Simulation summary

- BaSrCeCrO<sub>6</sub> [No. 1]: r2SCAN+U shifted to the HSE06 gap theoretical onset above band gap 0.63 eV, onset of direct absorption at 10 per μm 3.83 eV, direct absorption at 589 nm 0.00 per μm, efficiency of an ideal solar cell 0.5 μm thick by direct absorption 7.4 %
- RbCdBe<sub>2</sub>F<sub>8</sub> [No. 12]: r2SCAN shifted to the HSE06 gap theoretical onset above band gap 0.06 eV, onset of direct absorption at 10 per μm 2.97 eV, direct absorption at 589 nm 0.00 per μm, efficiency of an ideal solar cell 0.5 μm thick by direct absorption 5.7 %
- Ca3PuBr8 [R-3m]: r2SCAN+rVV10 shifted to the HSE06 gap theoretical onset above band gap 0.02 eV, onset of direct absorption at 10 per μm 2.64 eV, direct absorption at 589 nm 8.0 per μm, efficiency of an ideal solar cell 0.5 μm thick by direct absorption 28.6 %
- LiSr<sub>3</sub>As<sub>2</sub>H [No. 62]: r2SCAN shifted to the HSE06 gap theoretical onset above band gap 0.16 eV, onset of direct absorption at 10 per μm 2.67 eV, direct absorption at 589 nm 0.00 per μm, efficiency of an ideal solar cell 0.5 μm thick by direct absorption 15.3 %
- C16H20O3 [P-1]: r2SCAN+rVV10 shifted to the HSE06 gap theoretical onset above band gap 0.10 eV, onset of direct absorption at 10 per μm 2.96 eV, direct absorption at 589 nm 0.00 per μm, efficiency of an ideal solar cell 0.5 μm thick by direct absorption 4.9 %
- RbKGeI<sub>4</sub> [No. 107]: r2SCAN+rVV10 shifted to the HSE06 gap theoretical onset above band gap 0.00 eV, onset of direct absorption at 10 per μm 1.66 eV, direct absorption at 589 nm 16 per μm, efficiency of an ideal solar cell 0.5 μm thick by direct absorption 32.9 %
- Ag<sub>3</sub>TaBr<sub>2</sub>Cl<sub>6</sub> [No. 12]: r2SCAN+rVV10 shifted to the HSE06 gap theoretical onset above band gap 0.10 eV, onset of direct absorption at 10 per μm 2.39 eV, direct absorption at 589 nm 0.00 per μm, efficiency of an ideal solar cell 0.5 μm thick by direct absorption 16.8 %
- KIrF<sub>6</sub> [No. 148]: r2SCAN shifted to the HSE06 gap theoretical onset above band gap 0.02 eV, onset of direct absorption at 10 per μm 2.04 eV, efficiency of an ideal solar cell 0.5 μm thick by direct absorption 6.8 %
- Li2Ti2CoRhSn2 [P-4m2]: r2SCAN shifted to the HSE06 gap theoretical onset above band gap 0.46 eV, onset of direct absorption at 10 per μm 1.86 eV, direct absorption at 589 nm 61 per μm, efficiency of an ideal solar cell 0.5 μm thick by direct absorption 19.4 %
- BiCdSe2Br [Pnma]: r2SCAN shifted to the HSE06 gap+SOC theoretical onset above band gap 0.16 eV, onset of direct absorption at 10 per μm 2.14 eV, direct absorption at 589 nm 7.6 per μm, efficiency of an ideal solar cell 0.5 μm thick by direct absorption 24.3 %
- TlInVBr<sub>6</sub> [No. 163]: r2SCAN+U+rVV10 shifted to the HSE06 gap theoretical onset above band gap 0.12 eV, onset of direct absorption at 10 per μm 2.83 eV, direct absorption at 589 nm 0.00 per μm, efficiency of an ideal solar cell 0.5 μm thick by direct absorption 7.2 %
- ordered YSe<sub>1.75</sub>S<sub>0.25</sub> [No. 1]: r2SCAN shifted to the HSE06 gap theoretical onset above band gap 1.24 eV, onset of direct absorption at 10 per μm 1.72 eV, efficiency of an ideal solar cell 0.5 μm thick by direct absorption 3.4 %
- AgZnNiF<sub>6</sub> [No. 15]: r2SCAN+U shifted to the HSE06 gap theoretical onset above band gap 0.18 eV, onset of direct absorption at 10 per μm 2.43 eV, direct absorption at 589 nm 0.00 per μm, efficiency of an ideal solar cell 0.5 μm thick by direct absorption 15.9 %
- PdGeRuO<sub>6</sub> [No. 102]: r2SCAN shifted to the HSE06 gap theoretical onset above band gap 0.13 eV, onset of direct absorption at 10 per μm 2.10 eV, direct absorption at 589 nm 10 per μm, efficiency of an ideal solar cell 0.5 μm thick by direct absorption 23.3 %
- N<sub>2</sub>TeS<sub>2</sub> [No. 12]: r2SCAN+rVV10 shifted to the HSE06 gap theoretical onset above band gap 0.72 eV, onset of direct absorption at 10 per μm 1.83 eV, direct absorption at 589 nm 11 per μm, efficiency of an ideal solar cell 0.5 μm thick by direct absorption 13.8 %
- Ba<sub>2</sub>Pb<sub>2</sub>Cu<sub>2</sub>TaO<sub>8</sub>Cl [No. 123]: r2SCAN shifted to the HSE06 gap theoretical onset above band gap 0.07 eV, onset of direct absorption at 10 per μm 3.01 eV, direct absorption at 589 nm 0.00 per μm, efficiency of an ideal solar cell 0.5 μm thick by direct absorption 10.2 %
- K2BaBiH [P4/mmm]: r2SCAN shifted to the HSE06 gap+SOC theoretical onset above band gap 0.23 eV, onset of direct absorption at 10 per μm 1.70 eV, direct absorption at 589 nm 16 per μm, efficiency of an ideal solar cell 0.5 μm thick by direct absorption 11.1 %
- Er<sub>2</sub>CrS<sub>4</sub> [No. 29]: r2SCAN shifted to the HSE06 gap (remark: 4f levels left out) theoretical onset above band gap 0.30 eV, onset of direct absorption at 10 per μm 1.78 eV, direct absorption at 589 nm 21 per μm, efficiency of an ideal solar cell 0.5 μm thick by direct absorption 25.9 %
- Na<sub>3</sub>ScSb<sub>2</sub>Te<sub>6</sub> [No. 12]: r2SCAN+rVV10 shifted to the HSE06 gap theoretical onset above band gap 0.22 eV, onset of direct absorption at 10 per μm 1.86 eV, direct absorption at 589 nm 51 per μm, efficiency of an ideal solar cell 0.5 μm thick by direct absorption 23.1 %
- O6 Pb1 Pu1 Sr2 [P21/c, monoclinic]: r2SCAN shifted to the HSE06 gap theoretical onset above band gap 0.14 eV, onset of direct absorption at 10 per μm 2.58 eV, direct absorption at 589 nm 0.79 per μm, efficiency of an ideal solar cell 0.5 μm thick by direct absorption 18.4 %
- Cs<sub>2</sub>KInBi<sub>2</sub> [No. 72]: r2SCAN+rVV10 shifted to the HSE06 gap theoretical onset above band gap 0.19 eV, onset of direct absorption at 10 per μm 1.65 eV, direct absorption at 589 nm 20 per μm, efficiency of an ideal solar cell 0.5 μm thick by direct absorption 24.3 %
- GaTiF<sub>5</sub> [No. 15]: r2SCAN+U shifted to the HSE06 gap theoretical onset above band gap 0.19 eV, onset of direct absorption at 10 per μm 3.35 eV, direct absorption at 589 nm 0.00 per μm, efficiency of an ideal solar cell 0.5 μm thick by direct absorption 5.7 %
- InCrO<sub>4</sub> [No. 63]: r2SCAN+U shifted to the HSE06 gap theoretical onset above band gap 0.02 eV, onset of direct absorption at 10 per μm 3.61 eV, direct absorption at 589 nm 0.00 per μm, efficiency of an ideal solar cell 0.5 μm thick by direct absorption 8.1 %
- LiPuSn<sub>2</sub>Se<sub>4</sub> [No. 10]: r2SCAN+rVV10 shifted to the HSE06 gap theoretical onset above band gap 0.16 eV, onset of direct absorption at 10 per μm 1.80 eV, direct absorption at 589 nm 4.0 per μm, efficiency of an ideal solar cell 0.5 μm thick by direct absorption 28.1 %